Simulation summary

With r2SCAN+rVV10, we obtain for CrPo2 in #58 a magnetic moment per atom of 0.00 μB per atom. With DFT-r2SCAN, we obtain for VMo15 in Cmmm an average interband ε₂ between 800 and 2500 nm of 23. With r2SCAN with spin–orbit coupling, we obtain for holes in CuP3Si2 in #44 (remark: The undoped crystal's own electrons and holes change the coefficient by 10 μV/K or more up to 10²⁰ per cm³ at 300 K, up to 10²⁰ at 600 K and up to 10²⁰ at 900 K, and the second set's often at heavier doping and lower temperature too. Those values, of which some even have their sign reversed, hang on the overlap, and on giving electrons and holes the same relaxation time. r2SCAN can close a real gap. HSE06 gives these bands a gap of 0.27 eV) a Seebeck coefficient S at T = 900 K and doping concentration 1e+18 cm⁻³ of -39 uV/K, a Seebeck coefficient S at T = 900 K and doping concentration 1e+19 cm⁻³ of -36 uV/K, a Seebeck coefficient S at T = 900 K and doping concentration 1e+20 cm⁻³ of -2 uV/K and a Seebeck coefficient S at T = 900 K and doping concentration 1e+21 cm⁻³ of 58 uV/K. With r2SCAN+rVV10, we obtain for a (001) slab of S5Ta in #11 (outermost layer 2 S, subsurface S) a cleavage energy per unit area of 19.0 meV/Å^2 and a directionally averaged tensile surface stress of 0.0 N/m. Calculations on S6Y5 in #12 with DFT-r2SCAN yield a reflectivity for light of wavelength 450 nm of 6 %, a reflectivity for light of wavelength 550 nm of 10 %, a reflectivity for light of wavelength 633 nm of 52 % and a reflectivity for light of wavelength 650 nm of 57 %. Calculations on Cd2Se3Te2Zn3 in #160 (at 0.5 GPa) with DFT-r2SCAN yield a volume per atom of 27.2 Å3/atom. With r2SCAN+rVV10, we obtain for NbPdTe2 in #14 an ω_p of 1.56 eV, a Fermi-surface rms average of v_F of 2.57 ×10⁵ m/s, a product of electrical resistivity ρ and carrier mean free path λ of 56.2 ×10⁻¹⁶ Ω m², a lowest plasma frequency ω_p of 0.91 eV, a Drude plasma energy (maximum over directions) of 2.24 eV and a ρλ along the most favorable axis of 30.7 ×10⁻¹⁶ Ω m². Calculations on CrF9Tl3Zn2 in #12 with r2SCAN+U shifted to the HSE06 gap yield a static refractive index n(0) of 1.80, a clamped-ion dielectric permittivity ε(∞) of 3.23, an optical constant n at 589 nm of 1.83, a Δn (long-wavelength limit) of 0.012, an optical birefringence at 589 nm of 0.021 and an Abbe's number of 27. With DFT-PBEsol, we obtain for SSc6SeTe in #8 (remark: doubtful: the average over energy may be far from the value at the Fermi level itself, and can even change the other way) a density of states within about 0.2 eV of the Fermi energy of 0.851 states/eV per atom. With DFT-r2SCAN, we obtain for CGaTa2 in #166 an ω_p of 5.31 eV, a Fermi-surface rms average of v_F of 5.92 ×10⁵ m/s, a product of electrical resistivity ρ and carrier mean free path λ of 11.2 ×10⁻¹⁶ Ω m², a lowest plasma frequency ω_p of 5.13 eV, a Drude plasma energy (maximum over directions) of 5.40 eV and a ρλ along the most favorable axis of 10.7 ×10⁻¹⁶ Ω m². Calculations on Cd5S4Te2Zn in #8 with DFT-PBEsol yield a bulk modulus B_0 of 54 GPa. With DFT-r2SCAN, we obtain for AsF3GaH2O4Rb in #15 a root-mean-square displacement of Rb along one axis at 0 K of 0.056 Å, a root-mean-square displacement of Ga along one axis at 0 K of 0.040 Å, a root-mean-square displacement of H along one axis at 0 K of 0.135 Å, a root-mean-square displacement of As along one axis at 0 K of 0.042 Å, a root-mean-square displacement of O along one axis at 0 K of 0.070 Å and a root-mean-square displacement of F along one axis at 0 K of 0.067 Å. Calculations on In3MnS8Zn2 in #166 with DFT-HSE06 yield a max. atomic spin moment m_s of 4.194 μB. Calculations on olivine-type GeNaO4Sm with DFT-r2SCAN yield a heat of formation of -2.64 eV per atom. Calculations on Ni4P2Ta in #136 with DFT-r2SCAN yield a real part of the dielectric function at 633 nm of 1.3 and an imaginary relative permittivity (2nk) at 633 nm of 16. With DFT-r2SCAN, we obtain for a (100) slab of Co2InY in #51 (outermost layer a half-occupied layer of Co, subsurface YCoIn) a magnetization integrated within the sphere around each topmost Co atom of 2.04 μB.